Simulation summary

Within DFT (r2SCAN), KNd(SO4)2 (#2) (remark: 4f levels left out) is found to have an E_hull of 5 meV atom⁻¹ and a mass density of 3.92 g/cc. Experimentally, KNd(SO4)2 (P-1) has a density of 3.7 g/cm³ (triclinic, pycnometry).
K2ReN3 (Cmcm) was studied in DFT (r2SCAN), where its E_hull equals 48 meV atom⁻¹, its crystal binding energy relative to isolated atoms equals 4.38 eV per atom, its mass density equals 4.16 g/cc and its formation energy per atom including spin-orbit coupling equals -0.428 eV per atom.
Li2AgNpCl8 (#2) was studied in r²SCAN+U, where its E_hull equals 21 meV atom⁻¹ and its mass density equals 3.33 g/cc.
NiCl2F2 (P4/mbm) was studied in r²SCAN+U+rVV10, where its E_hull equals 292 meV atom⁻¹ and its mass density equals 3.31 g/cc.
Within r²SCAN+rVV10, YBi2S4Cl (C2/m) is found to have an E_hull of 43 meV atom⁻¹, a crystal binding energy relative to isolated atoms of 4.08 eV per atom, a mass density of 5.76 g/cc and a formation energy per atom including spin-orbit coupling of -1.117 eV per atom.
Within r²SCAN+rVV10, Fr2NaInBr6 (#225) is found to have an E_hull of 0.0 meV atom⁻¹, a mass density of 5.16 g/cc and a formation energy per atom including spin-orbit coupling of -1.621 eV per atom.
Within DFT (r2SCAN), Tl2Mo7O22 (#15) is found to have an E_hull of 12 meV atom⁻¹, a crystal binding energy relative to isolated atoms of 5.41 eV per atom, a mass density of 5.11 g/cc and a formation energy per atom including spin-orbit coupling of -1.975 eV per atom.
InGa3N4 (Cm) was studied in DFT (r2SCAN), where its E_hull equals 55 meV atom⁻¹, its crystal binding energy relative to isolated atoms equals 4.22 eV per atom and its mass density equals 6.37 g/cc.
Within r²SCAN+U, NiIrF6 (#163) is found to have an E_hull of 9 meV atom⁻¹, a mass density of 6.39 g/cc and a formation energy per atom including spin-orbit coupling of -1.933 eV per atom.
Within r²SCAN+rVV10, Cs6WAs4 (#186) is found to have an E_hull of 0.0 meV atom⁻¹, a crystal binding energy relative to isolated atoms of 2.87 eV per atom, a mass density of 4.69 g/cc and a formation energy per atom including spin-orbit coupling of -0.571 eV per atom.
Within r²SCAN+rVV10, NaPb2LaS4 (#139) is found to have an E_hull of 0.0 meV atom⁻¹, a crystal binding energy relative to isolated atoms of 4.39 eV per atom, a mass density of 5.73 g/cc and a formation energy per atom including spin-orbit coupling of -1.342 eV per atom.
Within r²SCAN+rVV10, SrHgNpI6 (#149) is found to have an E_hull of 138 meV atom⁻¹, a crystal binding energy relative to isolated atoms of 3.01 eV per atom, a mass density of 5.13 g/cc and a formation energy per atom including spin-orbit coupling of -1.171 eV per atom.
Within r²SCAN+rVV10, CsCu2ICl2 (#11) is found to have an E_hull of 0.0 meV atom⁻¹, a crystal binding energy relative to isolated atoms of 3.27 eV per atom, a mass density of 4.61 g/cc and a formation energy per atom including spin-orbit coupling of -1.075 eV per atom.
Within r²SCAN+U, BaCuFeF7 (#5) is found to have an E_hull of 0.0 meV atom⁻¹ and a mass density of 4.93 g/cc.
Within DFT (r2SCAN), AcHgIO6 (P312) is found to have an E_hull of 0.0 meV atom⁻¹, a crystal binding energy relative to isolated atoms of 3.82 eV per atom, a mass density of 7.64 g/cc and a formation energy per atom including spin-orbit coupling of -1.329 eV per atom.
Within r²SCAN+rVV10, RbTiTe2 (#15) is found to have an E_hull of 24 meV atom⁻¹, a crystal binding energy relative to isolated atoms of 3.72 eV per atom, a mass density of 4.25 g/cc and a formation energy per atom including spin-orbit coupling of -1.028 eV per atom.
ordered KBiSe0.5S1.5 (#1) was studied in r²SCAN+rVV10, where its E_hull equals 57 meV atom⁻¹, its crystal binding energy relative to isolated atoms equals 3.25 eV per atom, its mass density equals 4.67 g/cc and its formation energy per atom including spin-orbit coupling equals -0.822 eV per atom.
Within r²SCAN+U, La2CoCrO6 (P21/c) is found to have an E_hull of 0.0 meV atom⁻¹ and a mass density of 7.02 g/cc.
Li2LaPuF8 (#82) was studied in DFT (r2SCAN), where its E_hull equals 46 meV atom⁻¹, its crystal binding energy relative to isolated atoms equals 5.36 eV per atom, its mass density equals 5.65 g/cc and its formation energy per atom including spin-orbit coupling equals -3.887 eV per atom.
HgNi2TeO6 (#146) was studied in r²SCAN+U, where its E_hull equals 32 meV atom⁻¹, its mass density equals 7.79 g/cc and its formation energy per atom including spin-orbit coupling equals -1.066 eV per atom.
MgZnSe2 (Pnma) was studied in r²SCAN+rVV10, where its E_hull equals 148 meV atom⁻¹, its crystal binding energy relative to isolated atoms equals 3.23 eV per atom and its mass density equals 3.66 g/cc.
Ag2CdSnSe2S2 (#5) was studied in r²SCAN+rVV10, where its E_hull equals 20 meV atom⁻¹, its crystal binding energy relative to isolated atoms equals 3.24 eV per atom, its mass density equals 5.40 g/cc and its formation energy per atom including spin-orbit coupling equals -0.404 eV per atom.
Ba4AgGaS6 (P21/c) was studied in r²SCAN+rVV10, where its E_hull equals 0.0 meV atom⁻¹, its crystal binding energy relative to isolated atoms equals 4.69 eV per atom and its mass density equals 4.71 g/cc.
Within DFT (r2SCAN), Cs2RbNpO5 (Immm) is found to have an E_hull of 5 meV atom⁻¹, a crystal binding energy relative to isolated atoms of 4.68 eV per atom, a mass density of 5.72 g/cc and a formation energy per atom including spin-orbit coupling of -2.425 eV per atom.
Zn2TiO4 (#12) was studied in DFT (r2SCAN), where its E_hull equals 72 meV atom⁻¹, its crystal binding energy relative to isolated atoms equals 5.01 eV per atom and its mass density equals 5.12 g/cc. Experiment gives Zn2TiO4 (spinel, Fd-3m) a density of 5.12 g/cm³.
RbMgScTe3 (#11) was studied in r²SCAN+rVV10, where its E_hull equals 20 meV atom⁻¹, its crystal binding energy relative to isolated atoms equals 3.70 eV per atom, its mass density equals 4.32 g/cc and its formation energy per atom including spin-orbit coupling equals -1.298 eV per atom.
Ca5Pb3 (P63mc) was studied in DFT (r2SCAN), where its E_hull equals 15 meV atom⁻¹, its crystal binding energy relative to isolated atoms equals 3.04 eV per atom, its mass density equals 5.12 g/cc and its formation energy per atom including spin-orbit coupling equals -0.712 eV per atom.
Within r²SCAN+U, V2P2O7 (C2/m) is found to have an E_hull of 23 meV atom⁻¹ and a mass density of 3.71 g/cc.
K2ThCl6 (P21/c) was studied in r²SCAN+rVV10, where its E_hull equals 49 meV atom⁻¹, its crystal binding energy relative to isolated atoms equals 4.25 eV per atom, its mass density equals 3.09 g/cc and its formation energy per atom including spin-orbit coupling equals -2.463 eV per atom.
Within r²SCAN+rVV10, LiZnIn2Br5 (Cmc21) is found to have an E_hull of 18 meV atom⁻¹, a crystal binding energy relative to isolated atoms of 2.81 eV per atom and a mass density of 4.50 g/cc.
RbGe (I41/acd) was studied in DFT (r2SCAN), where its E_hull equals 10 meV atom⁻¹, its crystal binding energy relative to isolated atoms equals 2.58 eV per atom and its mass density equals 3.77 g/cc. In the lab, RbGe (cubic, P-43n) shows a density of 3.63 g/cm³.
CsSrBr3 (Pnma) was studied in r²SCAN+rVV10, where its E_hull equals 19 meV atom⁻¹, its crystal binding energy relative to isolated atoms equals 3.72 eV per atom and its mass density equals 3.84 g/cc.